Computed values

[r²SCAN] Ru5Zr2HfSi2 (space group No. 127): unit-cell volume = 314.0 Å³, number of atoms in the cell = 20
[HSEsol] MoWTaTi (space group No. 47): volume of the unit cell = 63.51 Å³, number of atoms in the cell = 4, volume per atom = 15.88 Å³
[r²SCAN] PdNiBaAs2 (space group No. 119): unit cell volume (Z = 2) = 214.5 Å³, volume per atom = 21.45 Å³
[r2SCAN+rVV10] CuRb3S2 (space group No. 167): unit cell volume (hexagonal axes, 36 atoms) = 1207 Å³
[r2SCAN+rVV10] SnLu2Te4 (space group No. 62): cell volume (Z = 4) = 903.6 Å³
[PBEsol] Ru2LaSi2N (space group No. 139): cell volume (12 atoms) = 189.5 Å³
[r²SCAN] GaIn3NAs3 (space group No. 25): unit cell volume = 186.7 Å³, number of atoms in the cell = 8
[MS-B86bl] RuB2 (ruthenium diboride) (space group No. 59): unit cell volume = 53.76 Å³, number of formula units Z = 2